DFT results

| crystal | space group | functional | remark | result |
|---|---|---|---|---|
| CuMnF₆ | P-1 | PBE | - | unit cell volume (8 atoms) 99.60 Å³ |
| WMo₃Se₃Te₅ | Pm | r2SCAN+D3(BJ) | - | volume of the unit cell (12 atoms) 286.2 Å³ |
| YAlF₆ | Fm-3m | LDA | - | cell volume V 485.4 Å³; number of formula units Z 4 |
| In2Te3 | Imm2 | LAK | - | cell volume V 397.6 Å³; number of formula units Z 2 |
| SiSe₂ | Ibam | PET-MAD-S 1.6 (machine-learned potential) | - | volume of the unit cell (36 atoms) 1045 Å³; volume per atom 29.03 Å³ |
| Mg₂TeS | Cmmm | r2SCAN | - | cell volume 461.2 Å³; number of formula units Z 4 |
| hexagonal diamond Si | - | MACE-MPA-0 (machine-learned potential) | - | unit cell volume (4 atoms) 82.25 Å³ |
| ScC₂O₄N₂H₄F | P4/n | HSE06 | - | unit cell volume (Z = 4) 650.2 Å³ |
| LaAlSe₂ | P2₁ | HSE06 | - | cell volume V 198.5 Å³; number of atoms in the cell 8; volume per atom 24.82 Å³ |
| W₃Nb | Pm-3m | PET-OMat-S (machine-learned potential) | - | volume of the conventional unit cell (Z = 1) 68.37 Å³ |
| MnFeCoNi | I-4m2 | HSE06 | doubtful: it relaxed to a cell whose proportions differ from the given one's by over 8% | volume of the conventional unit cell 99.36 Å³; number of atoms in the cell 8; volume per atom 12.42 Å³ |
| KSi₂P₃ | C2/c | SCAN | - | cell volume (Z = 16) 2155 Å³ |